{"formula": "Pb2Ga4Zr18CsSi12", "sg": "Immm", "xc": "a learned potential, on a structure that the potential relaxed and DFT didn't", "mean atomic volume of the structure optimised with a machine-learned potential and not with DFT [Å3/atom]": 19.36, "E_f (MLIP energy and geometry, not DFT-relaxed) [eV atom⁻¹]": -0.804, "MLP-predicted formation energy with respect to competing phases for a structure relaxed by the MLP only, without DFT [meV/atom]": 38}
{"formula": "Co2ReB", "sg": "Cmcm", "xc": "a learned potential, on a structure that the potential relaxed and DFT didn't", "mean atomic volume of the structure optimised with a machine-learned potential and not with DFT [Å3/atom]": 9.96, "E_f (MLIP energy and geometry, not DFT-relaxed) [eV atom⁻¹]": -0.149, "MLP-predicted formation energy with respect to competing phases for a structure relaxed by the MLP only, without DFT [meV/atom]": 39}
{"formula": "Ta2Ni4Ir3Se", "sg": "I4/mmm", "xc": "a learned potential, on a structure that the potential relaxed and DFT didn't", "mean atomic volume of the structure optimised with a machine-learned potential and not with DFT [Å3/atom]": 14.49, "E_f (MLIP energy and geometry, not DFT-relaxed) [eV atom⁻¹]": -0.402, "MLP-predicted formation energy with respect to competing phases for a structure relaxed by the MLP only, without DFT [meV/atom]": 110}